According to MACE-MPA-0 (machine-learned potential), tetragonal Ag8Ni (space group I4/mmm, no. 139) (under biaxial strain of +1.5% in the (001) plane) has an energy relative to the unstrained cell of 1.466 meV/atom and a mean in-plane stress, positive in tension of 0.850 GPa.